DFT results

compound & symmetry & case & method & result & experiment \\
\hline
tetragonal intermetallic TaNb$_4$Mn$_5$ & P4/mmm & - & r2SCAN meta-GGA & mean interband ε2 from 800 to 2500 nm 16 & - \\
rhombohedral Sr$_2$HgOsO$_6$ (strontium mercury osmium oxide) & R3 & - & r2SCAN meta-GGA & energy above hull 91 meV/atom; cohesive energy 4.74 eV/atom; density 6.67 g/cm³; formation energy with spin-orbit coupling -1.819 eV/atom & - \\
monoclinic NaInTeSe & Cc & - & r²SCAN+rVV10 & energy above hull 32 meV/atom; cohesive energy 3.09 eV/atom; density 4.55 g/cm³; formation energy with spin-orbit coupling -0.836 eV/atom & - \\
Ca5N2S2 & C2/m & - & r2SCAN meta-GGA & distance to the next valence band 0.09 eV & - \\
trigonal Ca$_2$VO$_3$ (calcium vanadium oxide) & P$\bar{3}$m1 & - & GW (G0W0@r²SCAN) & computed band gap 3.01 eV & - \\
tetragonal AgCuHgSiSe$_4$ & I$\bar{4}$ & - & PET-OMAD-S (machine-learned potential) & volume 23.5 Å³ per atom & - \\
Pt2CoAl3 & P4/mmm & - & PET-OMat-S (machine-learned potential) & lowest optical phonon at the zone centre (negative if imaginary) 49.66 cm⁻¹ & - \\
hexagonal In$_2$BP$_3$O$_{12}$ & P6$_3$/m & - & r2SCAN meta-GGA & electronic permittivity 2.72; ionic permittivity 3.43; refractive index 1.65; birefringence 0.015; reflectance below the gap 0.060; electronic polarisability 19.8 Å³ per formula unit & - \\
orthorhombic Cs$_2$CoCl$_4$ (cesium cobalt chloride) & Pnma & - & r²SCAN+U+rVV10 & energy above hull 0.0 meV/atom; density 3.44 g/cm³ & density = 3.34 g/cm³ (K2SO4 type, electron diffraction) \\
monoclinic AsSeCl & C2/m & atomically thin sheet, number of layers: 3 & PET-OMat-S+D3(BJ) (machine-learned potential) & cleavage energy 0.28 J/m² & - \\
Sr2CaWO6 & P21/c & Sr vacancy & r²SCAN with HSE06 band edges & zero phonon line (electron capture at charge -1) 3.04 eV; relaxation energy (electron capture at charge -1) 1.62 eV; mean phonon energy (electron capture at charge -1) 54 meV; lower bound on the Huang Rhys factor (electron capture at charge -1) 29.9; classical barrier to nonradiative capture (electron capture at charge -1) 0.31 eV; emission peak if radiative (electron capture at charge -1) 1.43 eV & - \\
tetragonal SrTiN$_2$ (strontium titanium nitride) & P4/nmm & free carriers (electrons) & HSE06 + SOC & Seebeck coefficient at 900 K (doping 1e+18 per cm³) -564 μV/K; Seebeck coefficient at 900 K (doping 1e+19 per cm³) -366 μV/K; Seebeck coefficient at 900 K (doping 1e+20 per cm³) -170 μV/K & - \\
D023 Pd$_3$In & - & - & r2SCAN meta-GGA & plasma energy (a) 3.3 eV; plasma energy (c) 3.1 eV & - \\
tetragonal MgAl$_2$Te$_4$ (magnesium aluminum telluride) & I$\bar{4}$ & - & at 0 K, r²SCAN & largest clamped Pockels coefficient r 3.50 pm/V; clamped n³r in the best direction 54.6 pm/V; largest clamped n³r over the permittivity along the field 6.47 pm/V & - \\
monoclinic Sn$_3$Se$_3$S & P2$_1$/m & - & HSE06 hybrid DFT & computed layer band gap 0.73 eV & - \\
rhombohedral Ba$_2$PtSe (barium platinum selenide) & R$\bar{3}$m & elements: metals & r2SCAN meta-GGA & energy of the cheapest swap of two unlike atoms 6.91 eV & - \\